Computed values

compound; space group; method; remark; result
WRuB4; #51; r2SCAN; -; cell volume V (Z = 2) 109.8 Å³
CuPt4Ni3; #139; r2SCAN; -; "volume of the conventional unit cell 211.4 Å³; number of atoms in the cell 16; volume per atom 13.21 Å³"
Fe4Pd4B; #139; r2SCAN; -; "cell volume 238.7 Å³; number of atoms in the cell 18"
cubic antiperovskite K3OI; -; r²SCAN+rVV10; -; "cell volume (Z = 1) 144.7 Å³; volume per atom 28.94 Å³"
zinc-blende GaAs; F-43m; r²SCAN+rVV10; -; cell volume (8 atoms) 180.3 Å³
Pb3HgSSe3; #8; SG4; -; "unit cell volume (Z = 2) 441.4 Å³; volume per atom 27.59 Å³"
Sc2MnNi3; #194; r2SCAN; doubtful; volume of the conventional unit cell (12 atoms) 171.1 Å³
Cs2RbIr3S6; #8; LDA; -; "cell volume 499.0 Å³; number of atoms in the cell 24; volume per atom 20.79 Å³"
GaB2Sb3; #156; r2SCAN; -; "unit cell volume (Z = 1) 128.5 Å³; volume per atom 21.42 Å³"
DyMgIn; #189; r2SCAN; -; "unit cell volume 226.3 Å³; number of formula units Z 3"
CdTe; #164; HSE06+D3(BJ); -; unit cell volume (4 atoms) 126.7 Å³
ZrAgAl; #187; PBEsol; -; "cell volume V 54.54 Å³; number of formula units Z 1"
CsK2LaI6; #146; SevenNet-0 (machine-learned potential); -; "volume of the conventional unit cell (hexagonal axes) 1683 Å³; number of formula units Z 3"
Cd5ZnSe3STe2; #8; PBEsol; -; "unit cell volume 682.5 Å³; number of atoms in the cell 24"
MnFeCo6; #123; MACE-MPA-0 (machine-learned potential); -; "unit cell volume 90.07 Å³; number of formula units Z 1"
C10H10Fe; #14; r²SCAN+D3(BJ); -; unit cell volume (Z = 2) 371.3 Å³